compound  symmetry  theory  result  experimental value
MnRh6Zn5  Cmmm  DFT (r2SCAN)  E_hull 0.0 meV/atom; cohesive energy per atom 4.05 eV/atom; D(EF) 0.54 per eV per atom; unrenormalized Sommerfeld coefficient γ0 15.4 mJ/(mol K²); volumetric mass density 10.36 g/cc  -
tetragonal LaPd2BiSb  #129  DFT (r2SCAN)  E_hull 20 meV/atom; cohesive energy per atom 4.25 eV/atom; D(EF) 0.50 per eV per atom; unrenormalized Sommerfeld coefficient γ0 5.85 mJ/(mol K²); volumetric mass density 9.47 g/cc; formation enthalpy with spin-orbit coupling -0.837 eV/atom  -
monoclinic Ba3PdPt  #12  DFT (r2SCAN)  E_hull 42 meV/atom; cohesive energy per atom 3.81 eV/atom; D(EF) 0.48 per eV per atom; unrenormalized Sommerfeld coefficient γ0 5.70 mJ/(mol K²); volumetric mass density 6.11 g/cc; formation enthalpy with spin-orbit coupling -0.594 eV/atom  -
orthorhombic Mg6GaAl  #38  DFT (r2SCAN)  E_hull 66 meV/atom; cohesive energy per atom 2.09 eV/atom; D(EF) 0.41 per eV per atom; unrenormalized Sommerfeld coefficient γ0 7.76 mJ/(mol K²); volumetric mass density 2.44 g/cc  -
cubic Zr6Cu16Al7  #225  DFT (r2SCAN)  E_hull 0.0 meV/atom; cohesive energy per atom 4.58 eV/atom; D(EF) 0.39 per eV per atom; unrenormalized Sommerfeld coefficient γ0 26.4 mJ/(mol K²); volumetric mass density 6.97 g/cc  -
cubic Nb  #227  DFT (r2SCAN)  E_hull 152 meV/atom; cohesive energy per atom 6.28 eV/atom; D(EF) 0.93 per eV per atom; unrenormalized Sommerfeld coefficient γ0 2.18 mJ/(mol K²); volumetric mass density 8.22 g/cc  Nb (Im-3m): cohesive energy = 720.7 kJ/mol, density = 8.55 g/cm³ (annealed sheet); Nb (bcc, Im-3m): Sommerfeld coefficient = 7.79 mJ/(mol K²)
Ba2MnNbS6  R-3m  DFT (r2SCAN)  E_hull 48 meV/atom; cohesive energy per atom 4.73 eV/atom; D(EF) 0.20 per eV per atom; unrenormalized Sommerfeld coefficient γ0 4.8 mJ/(mol K²); volumetric mass density 4.41 g/cc  -
hexagonal NbPtAl  #194  DFT (r2SCAN)  E_hull 58 meV/atom; cohesive energy per atom 5.99 eV/atom; D(EF) 0.61 per eV per atom; unrenormalized Sommerfeld coefficient γ0 4.32 mJ/(mol K²); volumetric mass density 11.04 g/cc; formation enthalpy with spin-orbit coupling -0.749 eV/atom  -
rhombohedral SrRh6Ga12  #166  DFT (r2SCAN)  E_hull 45 meV/atom; cohesive energy per atom 4.19 eV/atom; D(EF) 0.26 per eV per atom; unrenormalized Sommerfeld coefficient γ0 11.6 mJ/(mol K²); volumetric mass density 8.01 g/cc  -
LaScCu2Ge2  P-3m1  DFT (r2SCAN)  E_hull 0.0 meV/atom; cohesive energy per atom 4.65 eV/atom; D(EF) 0.31 per eV per atom; unrenormalized Sommerfeld coefficient γ0 4.44 mJ/(mol K²); volumetric mass density 6.66 g/cc  -
orthorhombic Ba2ZnGe3  #69  DFT (r2SCAN)  E_hull 19 meV/atom; cohesive energy per atom 3.47 eV/atom; D(EF) 0.47 per eV per atom; unrenormalized Sommerfeld coefficient γ0 6.60 mJ/(mol K²); volumetric mass density 5.63 g/cc  -
hexagonal NbMoGaC  #186  DFT (r2SCAN)  E_hull 52 meV/atom; cohesive energy per atom 6.00 eV/atom; D(EF) 0.53 per eV per atom; unrenormalized Sommerfeld coefficient γ0 5.04 mJ/(mol K²); volumetric mass density 8.12 g/cc  -
Hf6MoFe5  Cmmm  DFT (r2SCAN)  E_hull 111 meV/atom; cohesive energy per atom 5.66 eV/atom; D(EF) 0.60 per eV per atom; unrenormalized Sommerfeld coefficient γ0 17.0 mJ/(mol K²); volumetric mass density 12.5 g/cc; formation enthalpy with spin-orbit coupling -0.081 eV/atom  -
TaI2Br5  I4mm  r2SCAN+rVV10  E_hull 117 meV/atom; cohesive energy per atom 3.00 eV/atom; D(EF) 0.43 per eV per atom; unrenormalized Sommerfeld coefficient γ0 8.16 mJ/(mol K²); volumetric mass density 4.60 g/cc; formation enthalpy with spin-orbit coupling -0.683 eV/atom  -
CaLaPd2Ga2  P-3m1  DFT (r2SCAN)  E_hull 55 meV/atom; cohesive energy per atom 4.10 eV/atom; D(EF) 0.64 per eV per atom; unrenormalized Sommerfeld coefficient γ0 9.06 mJ/(mol K²); volumetric mass density 6.68 g/cc  -
monoclinic CuMgSbSe3  #11  DFT (r2SCAN)  E_hull 105 meV/atom; cohesive energy per atom 3.18 eV/atom; D(EF) 0.19 per eV per atom; unrenormalized Sommerfeld coefficient γ0 2.64 mJ/(mol K²); volumetric mass density 5.31 g/cc; formation enthalpy with spin-orbit coupling -0.549 eV/atom  -
tetragonal MoCoRu2  #123  DFT (r2SCAN)  E_hull 109 meV/atom; cohesive energy per atom 5.66 eV/atom; D(EF) 0.74 per eV per atom; unrenormalized Sommerfeld coefficient γ0 6.96 mJ/(mol K²); volumetric mass density 11.17 g/cc  -
tetragonal Y2MgAu4In  #123  DFT (r2SCAN)  E_hull 28 meV/atom; cohesive energy per atom 4.05 eV/atom; D(EF) 0.44 per eV per atom; unrenormalized Sommerfeld coefficient γ0 8.40 mJ/(mol K²); volumetric mass density 11.04 g/cc; formation enthalpy with spin-orbit coupling -0.807 eV/atom  -
hexagonal Sc3Ga  #194  DFT (r2SCAN)  E_hull 27 meV/atom; cohesive energy per atom 4.11 eV/atom; D(EF) 0.72 per eV per atom; unrenormalized Sommerfeld coefficient γ0 6.80 mJ/(mol K²); volumetric mass density 4.03 g/cc  -
tetragonal Ba2Zn4SnGe3  #115  DFT (r2SCAN)  E_hull 10 meV/atom; cohesive energy per atom 2.93 eV/atom; D(EF) 0.18 per eV per atom; unrenormalized Sommerfeld coefficient γ0 4.3 mJ/(mol K²); volumetric mass density 6.44 g/cc; formation enthalpy with spin-orbit coupling -0.442 eV/atom  -
tetragonal PtAgAuZn  #99  DFT (r2SCAN)  E_hull 81 meV/atom; cohesive energy per atom 3.64 eV/atom; D(EF) 0.25 per eV per atom; unrenormalized Sommerfeld coefficient γ0 2.40 mJ/(mol K²); volumetric mass density 14.85 g/cc; formation enthalpy with spin-orbit coupling -0.260 eV/atom  -
monoclinic Y2Zr3Ni2  #12  DFT (r2SCAN)  E_hull 63 meV/atom; cohesive energy per atom 5.14 eV/atom; D(EF) 1.09 per eV per atom; unrenormalized Sommerfeld coefficient γ0 17.92 mJ/(mol K²); volumetric mass density 6.19 g/cc  -
tetragonal UPd5Al2  #139  DFT (r2SCAN)  E_hull 2 meV/atom; cohesive energy per atom 4.94 eV/atom; D(EF) 0.62 per eV per atom; unrenormalized Sommerfeld coefficient γ0 11.76 mJ/(mol K²); volumetric mass density 10.62 g/cc; formation enthalpy with spin-orbit coupling -0.795 eV/atom  -
tetragonal Ti5RhZn4  #123  DFT (r2SCAN)  E_hull 56 meV/atom; cohesive energy per atom 3.81 eV/atom; D(EF) 0.53 per eV per atom; unrenormalized Sommerfeld coefficient γ0 12.5 mJ/(mol K²); volumetric mass density 6.63 g/cc  -